Formula	Space group	System	Method	Remark	Result	measured
C16H12CoN6S2	C2/c	-	r2SCAN+rVV10	-	effective density of valence states at 300 K 5.4e+20 per cm³; distance to the next valence band of its spin 0.00 eV; distance to the valence top of the other spin 0.33 eV	-
LaNi2Sn2(001) surface	I4/mmm	terminated by half a layer of La over Sn	DFT-r2SCAN	-	outer atoms move out from slab middle (La) -0.56 Å	-
Cd4Zn2SeS3Te2	C2	-	Stillinger-Weber (force field)	-	volume 26.2 Å³/atom	-
GeBrCl	P-1	-	r2SCAN+rVV10 shifted to the HSE06 gap	-	refractive index at 589 nm (at 21° from c) 2.11; refractive index at 589 nm (at 41° from a) 2.27; refractive index at 589 nm (at 20° from b) 2.45	-
Cu3Sn	Pm-3m	-	PET-MAD-S 1.6 (machine-learned potential)	-	lowest optical phonon at the zone centre (negative if imaginary) 112.2 cm⁻¹	-
Cu4ZrSe4	I-42m	-	DFT-r2SCAN	-	mean electron effective mass 0.52 m_e	-
YScFe2Ge2C	Cm	-	DFT-r2SCAN	-	elastic constant (C46) 2.3 GPa	-
cubic Cu3Au(100) with a cubic Pd(100) overlayer, coincidence cell 2	-	-	r2SCAN+rVV10	-	work of separation 3.90 J/m²; shortest distance across 2.42 Å; contact potential 0.577 eV	-
CrNi2Ag	P4/mmm	-	DFT-HSE06	-	volume 12.3 Å³/atom	-
Sr3Mn2NbO9	P-3m1	-	r2SCAN+U and HSE06	-	electronic permittivity 7.80; ionic permittivity 25.6; refractive index 2.79; birefringence 0.050; reflectance below the gap 0.223; electronic polarisability 29.7 Å³ per formula unit	-
TiCo3H	Pm-3m	-	DFT-r2SCAN	-	states at the Fermi level per eV per atom of its element (Ti 3d) 0.11; states at the Fermi level per eV per atom of its element (Co 3d) 0.70; states at the Fermi level per eV per atom of its element (H 1s) 0.009	-
WMoO4	P-1	-	DFT-r2SCAN	-	formation energy -2.12 eV/atom	-
KH4F5	I4_1/a	substitutional Na impurity at the K site, under the most favorable growth conditions for the defect	r2SCAN with HSE06 band edges	-	formation energy with Fermi level at valence band top (charge 0) 0.00 eV	-
Cu3RuF8	C2	-	DFT-r2SCAN	-	magnetisation 0.22 T; spin polarisation at Fermi level -100 %	-
aluminium nitride (AlN)	-	substitutional Be impurity at the Al site	DFT-HSE06	further charges may be stable	zero phonon line (electron capture at charge 0) 4.58 eV; relaxation energy (electron capture at charge 0) 1.20 eV; mean phonon energy (electron capture at charge 0) 62 meV; lower bound on the Huang Rhys factor (electron capture at charge 0) 19.2; classical barrier to nonradiative capture (electron capture at charge 0) 2.38 eV; emission peak if radiative (electron capture at charge 0) 3.38 eV	-
AgScO2	P6_3/mmc	-	PBEsol, with the gap widened to HSE06's	-	electronic permittivity with the gap widened to HSE06's 5.1; static permittivity with the gap widened to HSE06's 12.8	-
PbGe2I6	P-31m	-	r2SCAN+rVV10	-	formation energy -0.44 eV/atom	-
Ba2GaO3F	P4/nmm	-	DFT-r2SCAN	-	electron density of states mass 0.60 m_e; effective density of conduction states at 300 K 1.2e+19 per cm³; distance to the next conduction band 0.12 eV; hole mass 1.7 m_e; hole density of states mass 3.5 m_e; effective density of valence states at 300 K 1.6e+20 per cm³	-
Y5Te5Se2	C2/m	-	r2SCAN+rVV10	-	theoretical band gap 0.00 eV	-
TlNiVBr6	C2	-	r2SCAN+U+rVV10	-	mean Bader basin volume (Tl) 32.6 Å³; mean Bader basin volume (Ni) 11.2 Å³; mean Bader basin volume (V) 10.3 Å³; mean Bader basin volume (Br) 35.1 Å³	-
Ag4(SeO4)I2	Pna2_1	-	DFT-HSE06	-	theoretical band gap 2.11 eV	-
SnGe11	Pmm2	-	DFT-r2SCAN	-	lattice constant a 4.064 Å; lattice constant b 12.21 Å; lattice constant c 5.751 Å	-
tetragonal HgCdTe2(100) [zincblende (110)] with a cubic KF(100) overlayer	-	-	r2SCAN+rVV10	-	work of separation 0.221 J/m²; shortest distance across 2.27 Å; interface dipole -1.44 eV	-
Cd4Cu4As3P	I4mm	on the lattice of Mg4Cu4As3P	DFT-PBEsol	-	lowest optical phonon at the zone centre (negative if imaginary) 44.20 cm⁻¹	-
TiCu2P2	P63/mmc	-	DFT-r2SCAN	-	resistivity times mean free path along worst axis 59.2 ×10⁻¹⁶ Ω m²	-
V4Pd4AgAu3	C2	-1% biaxial strain in the (001) plane	DFT-PBEsol	-	density of states within about 0.4 eV of the Fermi level 0.786 states/eV per atom; largest spin moment on one atom 0.459 μB; energy relative to the unstrained cell 2.363 meV/atom; mean in-plane stress, positive in tension -2.549 GPa	-
LuAsSe	Pnma	-	DFT-r2SCAN	-	permittivity at 633 nm (ε1) 1.4; permittivity at 633 nm (ε2) 13	-
Ca3Fe4V6O24	P-1	-	DFT-HSE06	-	theoretical band gap 3.75 eV	-
TiSnO4	I-4m2	-	DFT-r2SCAN	-	vibrational free energy (50 K) 71 meV/atom; vibrational free energy (100 K) 70 meV/atom; vibrational free energy (200 K) 62 meV/atom; vibrational free energy (298 K) 47 meV/atom; vibrational free energy (600 K) -33 meV/atom; vibrational free energy (1000 K) -194 meV/atom	-
CuAl2-type iron digermanide	-	-	MACE-MPA-0 (a learned potential that was trained on PBE), at its own relaxed structure and not DFT's	-	formation energy -0.03 eV/atom	-
diboron trioxide (B2O3)	Pbcn	-	r2SCAN0	-	theoretical band gap 11.92 eV	B2O3 (amorphous): optical gap = 7.2 eV (UV absorption edge)
Co4Rh4IrBe3	P4/mmm	-	DFT-r2SCAN	-	shear modulus 103 GPa; Young's modulus 269 GPa	-